Calculated properties

crystal; symmetry; method; result
RbNaO2; Pnma; r2SCAN meta-GGA; magnetic moment per formula unit 0.00 μB
ZrI2; C2/m; r2SCAN+D3; net moment 0.00 μB per formula unit